First-principles data

- zinc-blende GaSb (F-43m): r2SCAN with the gap of HSE06, with independent particles imaginary refractive index k of the film at 193 nm 2.56, n$_{film}$(193 nm) 0.94
- orthorhombic Cr$_{2}$B$_{3}$ (Cmcm): r2SCAN, with independent particles imaginary refractive index k of the film at 193 nm 1.91, n$_{film}$(193 nm) 1.86
- monoclinic Sr$_{2}$Ti$_{3}$O$_{8}$ (C2/m): r2SCAN with the gap of HSE06, with independent particles imaginary refractive index k of the film at 193 nm 0.96, n$_{film}$(193 nm) 2.09